First-principles data

Task: estimate the r2SCAN result for FeCu3S4(101) in I-42m (S-terminated, with Cu, S and Fe beneath).
Answer: E_vac − E_F 6.06 eV

Task: estimate the r2SCAN result for InLu2(0001) in P63/mmc (Lu-terminated, with LuIn beneath).
Answer: E_vac − E_F 2.66 eV

Q: What does r²SCAN+rVV10 give for the (102) surface of Cu2BeSnTe4 in I-42m?
A: The E_vac − E_F is 5.24 eV.

Task: estimate the r2SCAN result for the (100) surface of CaIrZn3 in P4/nmm (ending in 2 Zn over CaIrZn).
Answer: E_vac − E_F 4.05 eV

Q: What does r2SCAN give for SnCu5La(010) in Pnma?
A: The E_vac − E_F is 3.75 eV.

Q: What does LDA give for Cu3Ni2Y2(100) in C2/m (film thickness 13.2 Å)?
A: The E_vac − E_F is 3.40 eV.

Task: estimate the r2SCAN result for Hf3Y2N4(10-13) in P-3m1.
Answer: E_vac − E_F 2.60 eV

Task: estimate the PBEsol result for Cr3V3Ge2(10-10) in R32 (film thickness 7.5 Å).
Answer: E_vac − E_F 4.28 eV

Q: What does r²SCAN+rVV10 give for BiHgLi2(101) in I4/mmm?
A: The E_vac − E_F is 3.89 eV.

Q: What does r2SCAN give for CrB-type MnB(111) (B-terminated, with Mn beneath)?
A: The E_vac − E_F is 4.84 eV.

Task: estimate the PBEsol result for the (100) surface of Ir3Pt in I4/mmm (5.8 Å film).
Answer: E_vac − E_F 5.60 eV

Q: What does MS-PBEl give for a (001) film of InRh2Ta2 (approximately 8 Å thick, indexed in the ordered unit cell, with Mo on the outermost Ta sites)?
A: The E_vac − E_F is 4.18 eV.

Task: estimate the r2SCAN result for InHo2Se(010) in Cmcm.
Answer: E_vac − E_F 2.99 eV

Task: estimate the r2SCAN result for the (10-1) surface of Ni2VSn in C2/m (ending in VSn over 2 Ni).
Answer: E_vac − E_F 4.22 eV

Q: What does r2SCAN give for Ga2CuAsTe2(100) in I-4m2 (film thickness 6.2 Å)?
A: The E_vac − E_F is 4.70 eV.

Q: What does r2SCAN give for the (100) surface of Cr7Al45 in C2/m (ending in 2 Al over 2 Al and 2 Al)?
A: The E_vac − E_F is 4.18 eV.

Task: estimate the r2SCAN result for La5Ge3(0001) in P63/mcm (La3Ge3-terminated, with 2 La beneath).
Answer: E_vac − E_F 3.05 eV

Task: estimate the BEEF-vdW result for the (100) surface of V3Mo4 in I4/mmm (7.6 Å film).
Answer: E_vac − E_F 4.10 eV

Task: estimate the r²SCAN+rVV10 result for the (101) surface of Ba2Bi3 in Immm (ending in Bi over Ba).
Answer: E_vac − E_F 3.29 eV

Task: estimate the r²SCAN+rVV10 result for Cu2AgSbTe4(001) in I-42m (AgSb-terminated, with 2 Te beneath).
Answer: E_vac − E_F 4.70 eV

Q: What does PBEsol give for the (110) surface of BaSrAgBi in F-43m (5.7 Å film) (remark: doubtful)?
A: The E_vac − E_F is 2.78 eV.

Q: What does PBEsol give for CaSr4Ba7(10-10) in P-3m1 (film thickness 17.5 Å)?
A: The E_vac − E_F is 2.45 eV.

Q: What does r2SCAN give for Ag4OF2(100) in C2/m (terminated by half a layer of F, with 2 Ag beneath)?
A: The E_vac − E_F is 7.04 eV.

Task: estimate the r2SCAN result for the (11-20) surface of Ti3Ru4Si in R-3m.
Answer: E_vac − E_F 4.50 eV